Within r²SCAN, ScRh3Si7 (R-3c) is found to have a closest Rh–Si contact distance of 2.42 Å and a closest Sc–Rh contact distance of 3.03 Å.

ZnBeSe₂ (Pmn2₁, no. 31) was studied in r²SCAN, where its closest Be–Se contact distance equals 2.23 Å and its closest Zn–Se contact distance equals 2.42 Å.

Within r²SCAN, BaAuSn₂ (Cmcm, no. 63) is found to have a closest Au–Sn contact distance of 2.74 Å and a closest Ba–Sn contact distance of 3.69 Å.

Within r²SCAN, ZrNi5Si (P4/mmm) is found to have a closest Ni–Si contact distance of 2.28 Å and a closest Zr–Ni contact distance of 2.63 Å.

Within r²SCAN, Zn₁₂InAl₆ (R3̄m, no. 166) is found to have a smallest zinc–zinc separation d_min of 2.50 Å, a closest Zn–Al contact distance of 2.62 Å and a closest Zn–In contact distance of 2.81 Å.

Ba₄Ga₃Sn (Pmm2, no. 25) was studied in r²SCAN, where its smallest gallium–gallium separation d_min equals 2.63 Å, its closest Ga–Sn contact distance equals 2.83 Å, its closest Ba–Ga contact distance equals 3.50 Å and its closest Ba–Sn contact distance equals 3.58 Å.

Within r²SCAN, CuAsSe (Pbcn, no. 60) is found to have a closest Cu–As contact distance of 2.34 Å and a closest Cu–Se contact distance of 2.39 Å.

La₃GeSi (Pmmn, no. 59) was studied in r²SCAN, where its closest Ge–Si contact distance equals 2.55 Å and its closest La–Si contact distance equals 3.09 Å.